{"compound": "Th3Mo2Os5", "space_group": "R-3m", "method": "r²SCAN", "unit cell volume (hexagonal axes, Z = 18) [Å³]": 3463}
{"compound": "ZnCoZrSc", "space_group": "P4mm, tetragonal", "method": "r²SCAN", "unit-cell volume (4 atoms) [Å³]": 69.41}
{"compound": "Ni2NbZr", "space_group": "Pm, monoclinic", "method": "GGA-PBEsol", "volume of the unit cell (4 atoms) [Å³]": 60.52}
{"compound": "Al6Cu2CaSr", "space_group": "Amm2, orthorhombic", "method": "GGA-PBEsol", "conventional cell volume [Å³]": 384.6, "number of formula units Z": 2}
{"compound": "SnMo6As", "space_group": "Pm-3, cubic", "method": "GGA-PBE", "unit cell volume [Å³]": 128.2, "number of atoms in the cell": 8}
{"compound": "Na2KBP2", "space_group": "I4/mmm, tetragonal", "method": "r²SCANh", "volume of the unit cell [Å³]": 308.2, "number of atoms in the cell": 12}
{"compound": "W3MoS2Se6", "space_group": "Pm", "method": "LDA", "conventional cell volume [Å³]": 230.4, "number of formula units Z": 1}
{"compound": "Rb3Cl2F5", "space_group": "P-3m1, trigonal", "method": "r²SCAN", "unit cell volume (10 atoms) [Å³]": 248.4}
{"compound": "V2Cd2O7", "space_group": "C2/m, monoclinic", "method": "SCAN", "unit cell volume (22 atoms) [Å³]": 307.3}
{"compound": "Tl2C15F2", "space_group": "P1", "method": "r²SCAN+rVV10", "unit cell volume [Å³]": 457.5, "number of atoms in the cell": 38}
{"compound": "ZnGe5As2", "space_group": "P-4m2, tetragonal", "method": "r²SCANh", "conventional cell volume [Å³]": 180.6, "number of atoms in the cell": 8, "volume per atom [Å³]": 22.57}
{"compound": "FePO4", "space_group": "C2221, orthorhombic", "method": "r²SCAN", "volume of the conventional unit cell [Å³]": 372.2, "number of formula units Z": 4, "volume per atom [Å³]": 15.51}
{"compound": "Ag2NiY3", "space_group": "C2/m, monoclinic", "method": "GGA-PBEsol", "unit cell volume [Å³]": 258.3, "number of formula units Z": 2}
{"compound": "Al4RhIr2", "space_group": "P2/m, monoclinic", "method": "r²SCAN", "unit-cell volume [Å³]": 206.4, "number of formula units Z": 2}
{"compound": "InScN2", "space_group": "Pmn21, orthorhombic", "method": "GGA-PBEsol", "conventional cell volume [Å³]": 118.0, "number of formula units Z": 2}
{"compound": "rhombohedral Bi2Se3", "space_group": "R-3m", "method": "GFN1-xTB (tight binding)", "unit cell volume (hexagonal axes) [Å³]": 385.1, "number of formula units Z": 3}
{"compound": "vacancy-ordered double perovskite PdRb2Cl6", "method": "GGA-PBE", "volume of the conventional unit cell (36 atoms) [Å³]": 1063}
{"compound": "InScS2", "space_group": "P63/mmc, hexagonal", "method": "PET-OMAD-S (machine-learned potential)", "cell volume V [Å³]": 171.5, "number of formula units Z": 2}
{"compound": "La2CaP", "space_group": "R-3m, rhombohedral", "method": "GGA-PBEsol", "cell volume (hexagonal axes) [Å³]": 422.9, "number of atoms in the cell": 12}
{"compound": "Mg2CdZr", "space_group": "P4/mmm, tetragonal", "method": "LDA", "unit cell volume (Z = 1) [Å³]": 79.96}
{"compound": "Ba2Ca2Ti2O9", "space_group": "Pc, monoclinic", "method": "r²SCAN", "unit-cell volume [Å³]": 416.1, "number of atoms in the cell": 30}
{"compound": "PtWSe4", "space_group": "P2/m, monoclinic", "method": "r²SCAN+rVV10", "volume of the conventional unit cell (Z = 1) [Å³]": 130.8, "volume per atom [Å³]": 21.80}
{"compound": "ordered Cd0.375Zn0.625S", "space_group": "Pm, monoclinic", "method": "LDA", "cell volume (16 atoms) [Å³]": 328.9, "volume per atom [Å³]": 20.56}
{"compound": "BiPbNi2Hf2", "space_group": "I-42d, tetragonal", "method": "r²SCAN", "cell volume [Å³]": 472.1, "number of atoms in the cell": 24}
{"compound": "Al6ThCa2", "space_group": "P6/mmm, hexagonal", "method": "r²SCAN", "cell volume [Å³]": 205.3, "number of atoms in the cell": 9}
{"compound": "rock-salt InSe", "method": "PBE+D3(BJ)", "unit cell volume (Z = 4) [Å³]": 199.2, "volume per atom [Å³]": 24.90}
{"compound": "rock-salt TiN", "space_group": "Fm-3m, cubic", "method": "GGA-PBE", "conventional cell volume [Å³]": 77.24, "number of formula units Z": 4, "volume per atom [Å³]": 9.655}
{"compound": "GaBSi4Sb2", "space_group": "I-4, tetragonal", "method": "r²SCAN", "cell volume (Z = 2) [Å³]": 340.9, "volume per atom [Å³]": 21.30}
{"compound": "kyawthuite (BiSbO4)", "space_group": "C2/c, monoclinic", "method": "BEEF-vdW", "conventional cell volume [Å³]": 333.4, "number of formula units Z": 4}
{"compound": "Cu2Ni5Ta", "space_group": "I4/mmm, tetragonal", "method": "r²SCAN", "unit cell volume (Z = 2) [Å³]": 183.4}
{"compound": "SnAuCu", "space_group": "I4/mmm, tetragonal", "method": "GGA-PBE", "unit cell volume [Å³]": 224.9, "number of formula units Z": 4}
{"compound": "TeSe2", "space_group": "P41212, tetragonal", "method": "HSE06+D3(BJ)", "cell volume (Z = 4) [Å³]": 337.0}